Computed values

| crystal | space group | system | functional | remark | result |
|---|---|---|---|---|---|
| C$_{20}$H$_{15}$NO | P$\bar{1}$, triclinic | - | r²SCAN+rVV10 | - | mean Bader atomic volume of carbon 10.2 Å3; mean Bader atomic volume of hydrogen 6.5 Å3; mean Bader atomic volume of oxygen 17.8 Å3; mean Bader atomic volume of nitrogen 10.4 Å3 |
| Cs$_2$Pd$_4$S$_{17}$U$_6$ | P4/mnc, tetragonal | - | r²SCAN | - | formation energy per atom -1.5 eV/atom |
| O$_8$P$_2$W | C2/m, monoclinic | at 300 K | r²SCAN+rVV10 | - | median heat-carrier MFP 28 nm; κ-weighted median phonon speed 2.9 km s⁻¹; median relaxation time τ of the heat carriers 9.8 ps |
| BeCdSSe | P3m1, trigonal | - | PBEsol | - | electron effective mass m* 0.20 m_e |
| Co$_2$GeSn$_2$ | P$\bar{3}$m1, trigonal | - | HSE06 | without LO-TO splitting | highest optical phonon frequency at Γ 197 cm-1 |
| Ba$_4$MnO$_8$Ta(111) surface | Cmmm, orthorhombic | outermost layer O, subsurface 2 Ba, from the bulk band edges | r²SCAN+U | - | CBM depth below vacuum 1.5 eV |
| C$_8$MoSi$_3$Ta$_4$ | P3m1, trigonal | - | PBEsol+DMFT | - | max. long-lived d moment (PM state) 0.249 μB; largest instantaneous d-electron local moment 1.767 μB; quasiparticle mass enhancement factor m*/m$_b$ 1.054 |
| Ba$_3$LaS$_4$ | P2/c, monoclinic | - | r²SCAN+rVV10 | - | magnetic moment per atom 0.0 Bohr magnetons per atom |
| Pt$_6$Si$_5$ | P2$_1$/m, monoclinic | at 600 K | r²SCAN | metallic, and in good metals electrons carry most of the heat; by PBEsol, their part is 17 W/(m K) at 300 K; the lattice part leaves out scattering by electrons, so may be too high | lattice thermal conductivity (k$_L$) 1.1 W/m-K; lattice thermal conductivity κ$_{pure}$ of isotopically pure material 1.1 W/m-K; κ$_L$ at 100 nm grain size 0.97 W/m-K; phononic thermal diffusivity 0.43 mm²/s; volumetric specific heat at constant volume 2.64 MJ/(m³ K); heat-capacity-weighted anharmonic linewidth (% of frequency) 7.6 |
| B2 RuSc | - | - | r²SCAN | - | cohesive energy E$_{coh}$ 5.72 eV/atom |
| NbS$_4$ | C2/c, monoclinic | F-for-S substitution (F$_\text{S}$), site 8f at 0.23 0.31 0.76 | HSE06 | further charges may be stable | E(0/-) - E$_{VBM}$ 0.46 eV; E$_{CBM}$ - E(0/-) 1.15 eV |
| BiHRb$_4$ | Cmcm, orthorhombic | - | r²SCAN+rVV10 shifted to the HSE06 gap | - | computed onset–gap separation (E$_{onset}$ − E$_{gap}$) 0.26 eV; optical absorption edge at 10 μm⁻¹ (direct transitions only) 1.60 eV; direct absorption coefficient at 589 nm 27 per μm; limiting efficiency of a 0.5-micrometre-thick solar cell based on the direct absorption spectrum 25.5 % |